First-principles data

MnInGaF6 in P312, no. 149 by r²SCAN+U -> heat capacity at constant volume (50 K) 59.4 J/(mol K), heat capacity at constant volume (100 K) 108.0 J/(mol K), heat capacity at constant volume (200 K) 169.2 J/(mol K), heat capacity at constant volume (298 K) 194.4 J/(mol K), heat capacity at constant volume (600 K) 216.0 J/(mol K), heat capacity at constant volume (1000 K) 221.4 J/(mol K)
CaMg5S6 in C2/m, no. 12 by r²SCAN -> heat capacity at constant volume (50 K) 38 J/(mol K), heat capacity at constant volume (100 K) 143 J/(mol K), heat capacity at constant volume (200 K) 241 J/(mol K), heat capacity at constant volume (298 K) 271 J/(mol K), heat capacity at constant volume (600 K) 292 J/(mol K), heat capacity at constant volume (1000 K) 296 J/(mol K)
CuAl3Se5 in P1 by r²SCAN -> heat capacity at constant volume (50 K) 65.7 J/(mol K), heat capacity at constant volume (100 K) 126.9 J/(mol K), heat capacity at constant volume (200 K) 183.6 J/(mol K), heat capacity at constant volume (298 K) 203.4 J/(mol K), heat capacity at constant volume (600 K) 218.7 J/(mol K), heat capacity at constant volume (1000 K) 222.3 J/(mol K)
Cu2MgSiSe3S in Cm, no. 8 by r²SCAN -> heat capacity at constant volume (50 K) 58.4 J/(mol K), heat capacity at constant volume (100 K) 114.4 J/(mol K), heat capacity at constant volume (200 K) 164.8 J/(mol K), heat capacity at constant volume (298 K) 181.6 J/(mol K), heat capacity at constant volume (600 K) 194.4 J/(mol K), heat capacity at constant volume (1000 K) 197.6 J/(mol K)
VSb(PO4)2 in P21/m, no. 11 by r²SCAN+U -> heat capacity at constant volume (50 K) 30 J/(mol K), heat capacity at constant volume (100 K) 80 J/(mol K), heat capacity at constant volume (200 K) 154 J/(mol K), heat capacity at constant volume (298 K) 198 J/(mol K), heat capacity at constant volume (600 K) 260 J/(mol K), heat capacity at constant volume (1000 K) 283 J/(mol K)
SrCu3Ti4O12 in Im-3 by r²SCAN -> heat capacity at constant volume (50 K) 42 J/(mol K), heat capacity at constant volume (100 K) 140 J/(mol K), heat capacity at constant volume (200 K) 304 J/(mol K), heat capacity at constant volume (298 K) 386 J/(mol K), heat capacity at constant volume (600 K) 466 J/(mol K), heat capacity at constant volume (1000 K) 486 J/(mol K)
Ca3Ta2O8 in Cmce, no. 64 by r²SCAN -> heat capacity at constant volume (50 K) 46 J/(mol K), heat capacity at constant volume (100 K) 116 J/(mol K), heat capacity at constant volume (200 K) 205 J/(mol K), heat capacity at constant volume (298 K) 251 J/(mol K), heat capacity at constant volume (600 K) 300 J/(mol K), heat capacity at constant volume (1000 K) 315 J/(mol K)
NiGa2O4 in Imma, no. 74 by r²SCAN+U -> heat capacity at constant volume (50 K) 11.2 J/(mol K), heat capacity at constant volume (100 K) 43.4 J/(mol K), heat capacity at constant volume (200 K) 99.4 J/(mol K), heat capacity at constant volume (298 K) 130.2 J/(mol K), heat capacity at constant volume (600 K) 161.0 J/(mol K), heat capacity at constant volume (1000 K) 169.4 J/(mol K)